First-principles data

Formula & Symmetry & Method & Result \\
\hline
rhombohedral Al3VO7 & R3m, #160 & r2SCAN & shear modulus of elasticity 73 GPa; modulus of elasticity in tension 191 GPa \\
Cu3Se2S2 & I213 & r2SCAN & shear modulus of elasticity 19 GPa; modulus of elasticity in tension 52 GPa \\
tetragonal Sr2Au4Zn3In & P-4m2, #115 & r2SCAN & shear modulus of elasticity 14.3 GPa; modulus of elasticity in tension 40.2 GPa; lateral contraction ratio ν 0.41; theoretical density 9.54 g/cm^3; bulk modulus 71.7 GPa; universal elastic anisotropy index 1.4 \\
tetragonal Ru2ZnAl3 & P4/mmm, #123 & r2SCAN & shear modulus of elasticity 100 GPa; modulus of elasticity in tension 252 GPa; lateral contraction ratio ν 0.26; theoretical density 7.06 g/cm^3; bulk modulus 172 GPa; universal elastic anisotropy index 0.09 \\
orthorhombic YMg2Au & Cmcm, #63 & r2SCAN & shear modulus of elasticity 23.2 GPa; modulus of elasticity in tension 62.1 GPa; lateral contraction ratio ν 0.34; theoretical density 6.10 g/cm^3; bulk modulus 64.0 GPa; universal elastic anisotropy index 4.0 \\
ScMg2Pd2 & C2/m & r2SCAN & shear modulus of elasticity 31.2 GPa; modulus of elasticity in tension 83.9 GPa; lateral contraction ratio ν 0.34; theoretical density 5.80 g/cm^3; bulk modulus 88.1 GPa; universal elastic anisotropy index 4.3 \\
orthorhombic MoCr2Ge & Ama2, #40 & r2SCAN & shear modulus of elasticity 110 GPa; modulus of elasticity in tension 262 GPa; lateral contraction ratio ν 0.19; theoretical density 8.35 g/cm^3; bulk modulus 141 GPa; universal elastic anisotropy index 0.08 \\
rhombohedral SrBiMnFeO6 & R3, #146 & r²SCAN+U+rVV10 & shear modulus of elasticity 86 GPa; modulus of elasticity in tension 218 GPa \\
orthorhombic HfTi2C & Cmmm, #65 & r2SCAN & shear modulus of elasticity 76.4 GPa; modulus of elasticity in tension 194 GPa; lateral contraction ratio ν 0.27; theoretical density 7.61 g/cm^3; bulk modulus 138 GPa; universal elastic anisotropy index 0.73 \\
rhombohedral K4NiAs2 & R-3m, #166 & r²SCAN+rVV10 & shear modulus of elasticity 8.4 GPa; modulus of elasticity in tension 21.8 GPa; lateral contraction ratio ν 0.30; theoretical density 2.52 g/cm^3; bulk modulus 18.3 GPa; universal elastic anisotropy index 1.3 \\
cubic ScZrCo2 & Fm-3m, #225 & r2SCAN & shear modulus of elasticity 72.7 GPa; modulus of elasticity in tension 182 GPa; lateral contraction ratio ν 0.25; theoretical density 6.60 g/cm^3; bulk modulus 122 GPa; universal elastic anisotropy index 0.02 \\
cubic Rb4SnO4 & P-43n, #218 & r2SCAN & shear modulus of elasticity 13 GPa; modulus of elasticity in tension 36 GPa \\
tetragonal La6ZnGa & I4/mmm, #139 & r2SCAN & shear modulus of elasticity 20.8 GPa; modulus of elasticity in tension 51.9 GPa; lateral contraction ratio ν 0.25; theoretical density 6.17 g/cm^3; bulk modulus 34.3 GPa; universal elastic anisotropy index 0.82 \\
hexagonal rubidium calcium carbonate fluoride (RbCa(CO3)F) & P-62m, #189 & r2SCAN & shear modulus of elasticity 25.7 GPa; modulus of elasticity in tension 66.6 GPa; lateral contraction ratio ν 0.30; theoretical density 3.16 g/cm^3; bulk modulus 55.1 GPa; universal elastic anisotropy index 0.85 \\
MgTiAu4 & Cmmm & r2SCAN & shear modulus of elasticity 46.9 GPa; modulus of elasticity in tension 127 GPa; lateral contraction ratio ν 0.35; theoretical density 14 g/cm^3; bulk modulus 140 GPa; universal elastic anisotropy index 2.7 \\
La2GaAl7 & P4mm & r2SCAN & shear modulus of elasticity 32.9 GPa; modulus of elasticity in tension 86.1 GPa; lateral contraction ratio ν 0.31; theoretical density 4.25 g/cm^3; bulk modulus 73.9 GPa; universal elastic anisotropy index 0.39 \\